1. CdHgSe2 in P3m1, 2 + 2 superlattice: DFT (PBEsol) κph(300 K) perpendicular to the c axis 1.608 W/(m K)